crystal; space group; method; result
orthorhombic Al6RuRh5; Cmmm, orthorhombic; HSE12; cell volume V (Z = 2) 311.3 Å³
trigonal Cd3SeTe2; P3m1, trigonal; GGA-PBE; "cell volume V 204.1 Å³; number of formula units Z 1"
orthorhombic Mg2SiTe4; Pnma, orthorhombic; r²SCAN; cell volume V (28 atoms) 847.0 Å³
MgSeO3; Pnma; r²SCAN; cell volume V (Z = 4) 227.6 Å³
PtNiGe2; Pmc21; PET-OMat-S (machine-learned potential); cell volume V (8 atoms) 121.9 Å³
tetragonal WBaS4; I41/a, tetragonal; DFT-LDA; "cell volume V 636.6 Å³; number of formula units Z 4"
rhombohedral Li3Cs3Sb2; R-3m, rhombohedral; r²SCAN; "cell volume V (hexagonal axes) 961.7 Å³; number of formula units Z 3"
tetragonal Ga3RhSr; I4mm, tetragonal; SevenNet-l3i5 (machine-learned potential); cell volume V (Z = 2) 211.8 Å³
trigonal Zn5FeTe6; P3m1, trigonal; GGA-PBE; "cell volume V (12 atoms) 351.9 Å³; volume per atom 29.33 Å³"
monoclinic GaCuI4; C2/m, monoclinic; PBE+D3(BJ); cell volume V (Z = 2) 366.7 Å³
tetragonal GeSi5; I-4m2, tetragonal; DFT-LDA; "cell volume V 238.7 Å³; number of atoms in the cell 12; volume per atom 19.89 Å³"
rhombohedral SnCd2Ag4Ca; R-3m, rhombohedral; DFT-LDA; "cell volume V (hexagonal axes) 465.7 Å³; number of atoms in the cell 24; volume per atom 19.40 Å³"
orthorhombic Pt2GeSi; Pmn21, orthorhombic; GGA-PBEsol; cell volume V (8 atoms) 123.8 Å³
tetragonal SnZn2S4; I-42m, tetragonal; r²SCAN; "cell volume V 316.1 Å³; number of formula units Z 2"
monoclinic SnNi10Sb; C2/m, monoclinic; PET-OMat-S (machine-learned potential); cell volume V (24 atoms) 291.6 Å³
orthorhombic CuCs2P; Cmcm, orthorhombic; r²SCAN+rVV10; "cell volume V 509.4 Å³; number of formula units Z 4; volume per atom 31.84 Å³"
ZrPtSi; Pnma; r²SCAN; "cell volume V 196.2 Å³; number of formula units Z 4"
Cu3GeO5; P2/c; r²SCAN; cell volume V (Z = 4) 409.3 Å³
cubic aluminium nitride (AlN); F-43m, cubic; PET-MAD-S 1.6 (machine-learned potential); "cell volume V 83.48 Å³; number of atoms in the cell 8"
Sr3SnTiO7; I4mm; rigid-ion Morse (force field); "cell volume V 331.0 Å³; number of atoms in the cell 24"
YCuTh2O5S; P4/nmm; r²SCAN; "cell volume V (Z = 2) 298.6 Å³; volume per atom 14.93 Å³"
monoclinic RuCdCl6; C2/m, monoclinic; r²SCAN+rVV10; cell volume V (16 atoms) 450.1 Å³
MgZnS2; R3m; GGA-PBEsol; "cell volume V (hexagonal axes) 250.1 Å³; number of formula units Z 3"
trigonal Mn3Ru7; P3m1, trigonal; PET-OMat-S (machine-learned potential); "cell volume V 129.3 Å³; number of formula units Z 1"